{"compound": "tetragonal Nb₃Fe", "space_group": "No. 123", "method": "DFT (PBEsol)", "unit cell volume (4 atoms) [Å³]": 62.19}
{"compound": "CsBiTiS4", "space_group": "P21", "method": "r2SCAN+rVV10", "conventional cell volume [Å³]": 408.0, "number of atoms in the cell": 14}
{"compound": "rhombohedral Ta₂Nb₂MoC₅", "space_group": "No. 166", "method": "DFT (PBE)", "cell volume V (hexagonal axes, Z = 3) [Å³]": 332.2}
{"compound": "monoclinic Ba₂YInAg₂S₂Se₄", "space_group": "No. 12", "method": "MACE-MPA-0 (machine-learned potential)", "cell volume V (Z = 2) [Å³]": 633.6}
{"compound": "triclinic ZnIn₂SSe₃", "space_group": "No. 1", "method": "DFT (PBEsol)", "unit cell volume [Å³]": 180.0, "number of formula units Z": 1}
{"compound": "BiAsTe3", "space_group": "P21/m", "method": "r2SCAN+rVV10", "unit-cell volume (10 atoms) [Å³]": 329.5}
{"compound": "hexagonal In₂ScLaO₆", "space_group": "No. 187", "method": "DFT (PBEsol)", "unit cell volume (10 atoms) [Å³]": 145.7, "volume per atom [Å³]": 14.57}
{"compound": "tetragonal ZnBeS₂", "space_group": "No. 122", "method": "r2SCAN+rVV10", "volume of the conventional unit cell [Å³]": 266.4, "number of atoms in the cell": 16}
{"compound": "hexagonal Mo₂CP", "space_group": "No. 194", "method": "r2SCAN meta-GGA", "unit cell volume [Å³]": 101.5, "number of formula units Z": 2}
{"compound": "cubic Cd₄Te₃Se", "space_group": "No. 215", "method": "r2SCAN meta-GGA", "volume of the unit cell [Å³]": 268.7, "number of formula units Z": 1, "volume per atom [Å³]": 33.59}
{"compound": "Ga5As4Sb", "space_group": "Cm", "method": "DFT (PBEsol)", "conventional cell volume [Å³]": 475.6, "number of formula units Z": 2}
{"compound": "trigonal RbSrNpCl₆", "space_group": "No. 163", "method": "r2SCAN+rVV10", "unit cell volume [Å³]": 625.0, "number of formula units Z": 2}